Calculated properties

## AlB2-type YSi2
GGA-PBEsol results
lowest optical-branch frequency at the BZ center (negative for an imaginary mode): 137.5 cm^-1

## TiSiO4 in Cmmm, orthorhombic
rigid-ion Morse (force field) results
lowest optical-branch frequency at the BZ center (negative for an imaginary mode): 38.52 cm^-1

## W3Nb2 in I4/mmm, tetragonal
GGA-PBEsol results
lowest optical-branch frequency at the BZ center (negative for an imaginary mode): 105.0 cm^-1
phonon-limited basal-plane resistivity at 300 K: 4.604 μΩ-cm
c-axis ρ_e-ph at 300 K: 6.112 μΩ-cm
EPC constant λ: 0.245
electron mean free path λ (300 K): 17.21 nm

## MgSb2 in I4/mcm
LDA results
lowest optical-branch frequency at the BZ center (negative for an imaginary mode): -41.10 cm^-1

## L12 NbRu3, -0.8% equibiaxial strain in (001)
r²SCAN results
lowest optical-branch frequency at the BZ center (negative for an imaginary mode): 137.6 cm^-1

## ordered Mg0.5Hg0.5S in P-4m2, tetragonal
LDA results
lowest optical-branch frequency at the BZ center (negative for an imaginary mode): 54.61 cm^-1

## TaLuS2 in P-6m2, hexagonal
PET-OMat-S (machine-learned potential) results
lowest optical-branch frequency at the BZ center (negative for an imaginary mode): -41.72 cm^-1

## TiNbN in P3m1, trigonal
GGA-PBEsol results
lowest optical-branch frequency at the BZ center (negative for an imaginary mode): 175.7 cm^-1
phonon-limited basal-plane resistivity at 300 K: 42.51 μΩ-cm
c-axis ρ_e-ph at 300 K: 28.37 μΩ-cm
EPC constant λ: 0.220
electron mean free path λ (300 K): 9.424 nm

## ordered TaGe0.5Si1.5 in P4mm, tetragonal
GGA-PBEsol results
lowest optical-branch frequency at the BZ center (negative for an imaginary mode): 130.4 cm^-1
phonon-limited basal-plane resistivity at 300 K: 9.491 μΩ-cm
c-axis ρ_e-ph at 300 K: 13.06 μΩ-cm
EPC constant λ: 0.277
electron mean free path λ (300 K): 13.15 nm
experimental value: TaGe0.5Si1.5 (alloy, P6222): resistivity 73 μΩ cm (298 K)

## Na2Te in Fm-3m
GGA-PBEsol results
lowest optical-branch frequency at the BZ center (negative for an imaginary mode): 136.7 cm^-1

## NiIn2 in I4/mcm, tetragonal
MACE-MPA-0 (machine-learned potential) results
lowest optical-branch frequency at the BZ center (negative for an imaginary mode): 82.12 cm^-1

## 2H-Ag, under biaxial strain of +1% in the (0001) plane, other dimensions fixed
PET-MAD-S 1.6 (machine-learned potential) results
lowest optical-branch frequency at the BZ center (negative for an imaginary mode): 65.48 cm^-1